Simulation summary

rhombohedral Nb₃W₃AlSn in R3, no. 146
functional: HSE06 hybrid DFT
unit-cell volume (hexagonal axes): 403.4 Å³
number of atoms in the cell: 24

trigonal Pt₂TeS₆ in P3̄1m, no. 162
functional: r2SCAN+rVV10
unit cell volume (Z = 1): 190.2 Å³